[r2SCAN+rVV10] CuHgSbSe3 [P213]: shear modulus = 3.5 GPa, Young's modulus = 10.1 GPa
[r2SCAN+U] perovskite VGdO₃: energy above hull = 0.0 meV/atom, density = 7.38 g/cm³ [measured: density 7.41 g/cm³ (perovskite, from unit-cell volume)]
[r2SCAN+rVV10] CeLi₂Rb₂Te₄ [No. 12]: nearest neighbours (Li–Te) = 2.75 Å, nearest neighbours (Ce–Te) = 3.08 Å, nearest neighbours (Rb–Te) = 3.69 Å
[r²SCAN] Au₂Ti₅C₃ [No. 166]: permittivity at 633 nm (ε1) = 3.5, permittivity at 633 nm (ε2) = 16
[r2SCAN with spin–orbit coupling] RuMnHf₂ [No. 225]: spin magnetisation = 0.20 T
[r2SCAN+rVV10] amorphous Si26Ge24Te26Se24 (remark: a learned potential made the glass): electronic dielectric constant = 9.84, static dielectric constant = 13.8
[r2SCAN+U] Sr2Ti2O5 [P4/mmm]: nearest neighbours (Ti–O) = 1.95 Å, nearest neighbours (Sr–O) = 2.64 Å
[HSE] CoMgBO₄ [No. 62]: computed least direct gap = 4.51 eV, computed band gap with spin-orbit coupling = 4.39 eV
[r2SCAN with HSE06 band edges] Nd2Ti2O5S2 [I4/mmm], Al on Ti's site, in the growth that favours it most: formation energy with Fermi level at valence band top (charge 0) = 1.54 eV, formation energy with Fermi level at valence band top (charge -1) = 1.54 eV
[r2SCAN+D3(BJ)] SrPdO3 [P6322]: lowest optical phonon at the zone centre (negative if imaginary) = 28.31 cm⁻¹, mean electronic relative permittivity = 4.834, long-wavelength refractive index (mean over directions) = 2.199, birefringence (extraordinary less ordinary index) = 0.708
[HSE] Co₃Si [No. 194], +3% uniaxial strain along [1-100]: volume = 10 Å³ per atom
[r2SCAN+U] Nb₆Mn₃O₁₁ [No. 164], at 300 K: frequency below which heat is carried in 100 nm grains (50%) = 87 cm-1, frequency below which heat is carried in 100 nm grains (90%) = 244 cm-1
[HSE] HfZrO4 [Pc], Al on Hf's site next to Si on Hf's site, an ordered alloy: binding energy (positive if they attract) (Al_Hf(0) + Si_Hf(0) → Al_Hf–Si_Hf(0)) = 0.75 eV, binding energy (positive if they attract) (Al_Hf(-1) + Si_Hf(0) → Al_Hf–Si_Hf(-1)) = 0.81 eV
[HISS] MgCd2Hg2Se5 [I-4m2]: bulk modulus = 54 GPa
[r2SCAN with HSE06 band edges] cuspidine-type Ga₂Pr₄O₉, Pr vacancy defect, site 4e at 0.17 0.62 0.57, in the growth that favours it most (remark: further charges may be stable): formation energy with Fermi level in mid gap = 2.89 eV
[r2SCAN+rVV10 and r2SCAN] Ca(SCN)2·2H2O [Pnma]: strongest infrared line = 3502 cm-1, strongest infrared line's intensity = 1436 km/mol, total infrared intensity = 8451 km/mol, highest polar longitudinal frequency = 3524 cm-1
[r²SCAN] Sc2Co12Si7 [P-6]: net moment = 0.0 μB per atom
[r2SCAN+rVV10 with HSE06 band edges] BeTe (110)/AgAlS₂ (101) interface: valence offset (film less substrate) = 0.858 eV, conduction offset (film less substrate) = 0.0494 eV
[GGA-PBEsol] MgYCu2 [Fm-3m], (110) surface, 7.0 Å film (remark: doubtful): density of states within about 0.2 eV of the Fermi level = 0.637 states/eV per atom
[PBEsol+DMFT] Hf2PdCu [P4/mmm], (110) surface, 6.9 Å film: computed band gap = 0.0 eV
[GGA-PBEsol] Al₃Ni₂Ru₄Ti₃ [No. 164]: lattice constant a = 4.221 Å, lattice constant c = 10.33 Å, density = 7.777 g/cm³, mean distance to the nearest neighbour = 2.549 Å
[r2SCAN+rVV10] amorphous germanium-tellurium-selenium (46 at.% Ge, 5 at.% Te and 49 at.% Se) (remark: a learned potential made the glass): density = 4.78 g/cm³
[r²SCAN] AlCo₄Fe₃ [No. 123]: mean Bader basin volume (Fe) = 10.9 Å³, mean Bader basin volume (Co) = 13.3 Å³, mean Bader basin volume (Al) = 5.7 Å³
[r²SCAN] AlMn₂YSr₂O₇ [No. 46]: Neel temperature = 210 K, mean field temperature = 395 K, Curie Weiss temperature = -493 K, magnon bandwidth = 41 meV, fastest magnon speed = 15 km/s, slowest magnon speed = 5.8 km/s